DFT results

formula  space group  theory  result
orthorhombic intermetallic TiTa5W6  Immm  r2SCAN  resistivity times mean free path along worst axis 7.74 ×10⁻¹⁶ Ω m²
orthorhombic intermetallic ScMgCo  Cmcm  r2SCAN  resistivity times mean free path along worst axis 19.8 ×10⁻¹⁶ Ω m²; spin polarisation of current 45 %